Within r2SCAN meta-GGA, FeCo$_{7}$ (space group Fm-3m) is found to have a hyperbolic bandwidth of 0.00 eV, a chroma in the L*a*b* color space of 8, a CIE 1976 lightness (L*) of 83, an a* value of -1, a b* of 8 and a smallest principal value of ħω_p of 7.07 eV.
Within r2SCAN meta-GGA, Nb3W2Mo4 (space group P-3m1) is found to have a hyperbolic bandwidth of 0.00 eV, a chroma in the L*a*b* color space of 3, a CIE 1976 lightness (L*) of 81, an a* value of 3, a b* of -1 and a smallest principal value of ħω_p of 6.53 eV.
Hg4Te3Se (space group P-4m2) was studied in r2SCAN+rVV10, where its hyperbolic bandwidth equals 0.00 eV, its chroma in the L*a*b* color space equals 4, its CIE 1976 lightness (L*) equals 67, its a* value equals 1, its b* equals 4 and its flat-surface solar absorptance equals 65 %.